r2SCAN+rVV10 gives Pb5Bi21MnThTe20Se4S4 (space group Cm) a cell volume V (Z = 2) of 3684 Å³.
MACE-MPA-0 (machine-learned potential) gives orthorhombic Zn$_4$SSe$_2$Te (space group Pmm2, No. 25) a cell volume of 194.2 Å³ and a number of formula units Z of 1.
r2SCAN predicts that PdCuSn (space group I4/mmm) has a volume of the conventional unit cell (Z = 4) of 199.4 Å³.
Stillinger-Weber (force field) gives monoclinic Hg$_4$S$_3$Te (space group Cm, No. 8) a cell volume of 431.9 Å³, a number of formula units Z of 2 and a volume per atom of 26.99 Å³.
PBE gives trigonal TiMnSn (space group P321, No. 150) a unit-cell volume of 153.5 Å³ and a number of atoms in the cell of 9.
PBEsol gives NdFeSi (space group P4/nmm) a volume of the unit cell of 110.4 Å³ and a number of formula units Z of 2.
PET-OMat-S+D3(BJ) (machine-learned potential) predicts that ilmenite MgTiO$_3$ has a unit-cell volume (hexagonal axes, Z = 6) of 308.8 Å³.
PBEsol predicts that tetragonal AgCd$_2$GaO$_4$ (space group I-42m, No. 121) has a unit cell volume of 235.0 Å³ and a number of formula units Z of 2.
SevenNet-0 (machine-learned potential) gives rhombohedral RuNi$_3$Co$_3$Al (space group R3m, No. 160) a unit cell volume (hexagonal axes) of 272.8 Å³ and a number of formula units Z of 3.
r2SCAN gives μ-W$_6$Co$_7$ a volume of the conventional unit cell (hexagonal axes) of 499.2 Å³, a number of formula units Z of 3 and a volume per atom of 12.80 Å³.
MACE-MPA-0 (machine-learned potential) gives monoclinic Ni$_2$NbPO$_7$ (space group Cm, No. 8) (remark: not the ground state) a volume of the unit cell of 271.1 Å³ and a number of formula units Z of 2.
PBEsol gives orthorhombic ZrSiO$_4$ (space group Ima2, No. 46) a cell volume V (24 atoms) of 608.4 Å³.
PET-OMAD-S (machine-learned potential) gives hexagonal Au$_2$GaBSi$_2$ (space group P-6m2, No. 187) a volume of the conventional unit cell (Z = 1) of 96.56 Å³.
rVV10 gives InP (space group P4/nmm) a unit cell volume (4 atoms) of 94.02 Å³ and a volume per atom of 23.50 Å³.
PET-OMat-S (machine-learned potential) predicts that tetragonal Ca$_4$Cd$_4$SiGe$_3$ (space group I4mm, No. 107) has a volume of the conventional unit cell of 580.6 Å³ and a number of atoms in the cell of 24.
r2SCAN gives orthorhombic YPtGe (space group Pmmn, No. 59) a cell volume of 465.1 Å³ and a number of formula units Z of 8.
PBEsol predicts that trigonal Sc$_6$Sn$_2$N (space group P-3m1, No. 164) has a unit cell volume of 175.0 Å³, a number of formula units Z of 1 and a volume per atom of 19.45 Å³.
HSE06 gives orthorhombic NiC (space group Cmcm, No. 63) a unit cell volume (8 atoms) of 64.90 Å³ and a volume per atom of 8.113 Å³.
PET-OMAD-S (machine-learned potential) gives cotunnite-type PbBr2 (space group Pnma) a unit-cell volume of 359.7 Å³, a number of atoms in the cell of 12 and a volume per atom of 29.98 Å³.
PBEsol gives SrPbRu2O6 (space group I-42m) a unit-cell volume (20 atoms) of 239.8 Å³.
HSE06 predicts that CaSn2S3 (space group I4/mmm) has a conventional cell volume (12 atoms) of 291.2 Å³.
PBE gives tetragonal NaAgLi$_2$S$_2$ (space group P-4m2, No. 115) a cell volume V of 113.6 Å³ and a number of atoms in the cell of 6.
PET-OMat-S (machine-learned potential) gives hexagonal MnSn (space group P6/mmm, No. 191) a volume of the unit cell of 111.0 Å³, a number of atoms in the cell of 6 and a volume per atom of 18.49 Å³.
PET-OMat-S (machine-learned potential) gives PdAuBi4 (space group P21/c) a volume of the unit cell (Z = 2) of 331.9 Å³.
PBEsol gives Pt4Cu5 (space group I4/mmm) a volume of the conventional unit cell (18 atoms) of 234.9 Å³.
EAM (force field) predicts that monoclinic Co$_4$PdPt$_3$ (space group Cm, No. 8) has a conventional cell volume of 203.6 Å³ and a number of atoms in the cell of 16.
PBE gives Cr2WMoN4 (space group Cm) a cell volume (16 atoms) of 147.8 Å³.
r2SCAN gives orthorhombic ThTi$_6$N$_2$ (space group P2$_1$2$_1$2, No. 18) a unit-cell volume of 1134 Å³ and a number of atoms in the cell of 72.
PBE predicts that cubic VFeIrGe (space group F-43m, No. 216) (remark: not the ground state) has a unit-cell volume (16 atoms) of 213.2 Å³ and a volume per atom of 13.33 Å³.
PBEsol gives NaLi3S6 (space group Cm) a cell volume of 379.8 Å³ and a number of formula units Z of 2.
PET-OMAD-S (machine-learned potential) gives triclinic MgInAlSe$_3$S (space group P1, No. 1) a unit cell volume (Z = 1) of 181.0 Å³.
r2SCAN+rVV10 predicts that Cs2CrCl6 (space group Fm-3m) has a conventional cell volume of 1028 Å³ and a number of atoms in the cell of 36.